Computed values

PBEsol run on NaLiCa2AsP in Pm, no. 6 finished: volume of the conventional unit cell = 294.5 Å³, number of atoms in the cell = 12, volume per atom = 24.54 Å³
r2SCAN run on KMnO4 in Pnma finished: volume of the conventional unit cell = 368.6 Å³, number of atoms in the cell = 24
SevenNet-0 (machine-learned potential) run on BiLuO3 in P3m1 finished: volume of the conventional unit cell = 71.11 Å³, number of atoms in the cell = 5
r2SCAN+SOC run on SnSi6C in Pm, no. 6 finished: volume of the conventional unit cell (Z = 1) = 148.8 Å³, volume per atom = 18.60 Å³
r2SCAN run on Na3WCl6 in P-31c finished: volume of the conventional unit cell (20 atoms) = 497.6 Å³, volume per atom = 24.88 Å³
r2SCAN run on half-Heusler LiMgP finished: volume of the conventional unit cell (Z = 4) = 214.8 Å³, volume per atom = 17.90 Å³
r2SCAN+rVV10 run on CrVO4-type VPO4 in Cmcm finished: volume of the conventional unit cell (24 atoms) = 253.2 Å³, volume per atom = 10.55 Å³
PBE run on rock-salt PbTe in Fm-3m finished: volume of the conventional unit cell (8 atoms) = 283.4 Å³, volume per atom = 35.43 Å³
r2SCAN run on SrPtGe in P213 finished: volume of the conventional unit cell (12 atoms) = 291.3 Å³, volume per atom = 24.28 Å³
r2SCAN run on Zr3TaFe8 in R3m finished: volume of the conventional unit cell (hexagonal axes, 36 atoms) = 522.4 Å³, volume per atom = 14.51 Å³
r2SCAN+D3(BJ)+SOC run on HfAu4 in I4/mmm, no. 139 finished: volume of the conventional unit cell (10 atoms) = 177.4 Å³
r2SCAN run on Na2ZrF6 in P-62m, no. 189 finished: volume of the conventional unit cell = 100.8 Å³, number of formula units Z = 1, volume per atom = 11.20 Å³
PBE run on Cu in Fm-3m finished: volume of the conventional unit cell (4 atoms) = 48.23 Å³
r2SCAN run on KLiCa2F6 in Pmc2_1, no. 26 finished: volume of the conventional unit cell (20 atoms) = 334.4 Å³
LDA run on InGaPAs in Pmm2, no. 25 finished: volume of the conventional unit cell = 187.7 Å³, number of formula units Z = 2
LAK run on HfTaCd in P4/nmm, no. 129 finished: volume of the conventional unit cell (6 atoms) = 129.0 Å³
r2SCAN run on Sr2Ca(BO3)2 in C2/c finished: volume of the conventional unit cell (44 atoms) = 570.2 Å³, volume per atom = 12.96 Å³
r2SCAN run on HfNi4B in P6/mmm finished: volume of the conventional unit cell (12 atoms) = 136.0 Å³
r2SCAN+rVV10 run on Ag3GaI4 in P2, no. 3 finished: volume of the conventional unit cell (80 atoms) = 2581 Å³, volume per atom = 32.26 Å³
r2SCAN run on Sr2RuO2S2 in Imm2, no. 44 finished: volume of the conventional unit cell = 256.1 Å³, number of formula units Z = 2
PBEsol run on Sn4TeSe3 in Pm-3m, no. 221 finished: volume of the conventional unit cell = 219.7 Å³, number of formula units Z = 1
PET-OMat-S (machine-learned potential) run on La2Ni2AsP in P-6m2, no. 187 finished: volume of the conventional unit cell = 119.4 Å³, number of formula units Z = 1
PET-OMAD-S (machine-learned potential) run on PbSi5 in P2/m, no. 10 finished: volume of the conventional unit cell (Z = 2) = 270.9 Å³
PET-OMat-S (machine-learned potential) run on MgK2SiSe4 in I-42m finished: volume of the conventional unit cell (Z = 2) = 517.9 Å³, volume per atom = 32.37 Å³
EAM (force field) run on Co5Au in Cmmm, no. 65 finished: volume of the conventional unit cell (12 atoms) = 145.6 Å³
PET-OMat-S (machine-learned potential) run on BaCoRhGe2 in I-4m2, no. 119 finished: volume of the conventional unit cell = 211.7 Å³, number of atoms in the cell = 10
r2SCAN run on Mg3ZnO4 in Pm-3m finished: volume of the conventional unit cell = 74.98 Å³, number of formula units Z = 1
r2SCAN run on K3Pt2O4 in Cmcm, no. 63 finished: volume of the conventional unit cell (Z = 4) = 648.0 Å³, volume per atom = 18.00 Å³
LDA run on Cd2ZnSTe2 in Imm2, no. 44 finished: volume of the conventional unit cell = 331.2 Å³, number of atoms in the cell = 12
HSE06 run on Zr3TiC2Pb2 in P3m1 finished: volume of the conventional unit cell = 140.9 Å³, number of formula units Z = 1
r2SCAN run on TaCu6Al5 in Cmmm, no. 65 finished: volume of the conventional unit cell = 320.9 Å³, number of formula units Z = 2
PBEsol run on Fe2V2O7 in C2/c, no. 15 finished: volume of the conventional unit cell = 578.6 Å³, number of formula units Z = 4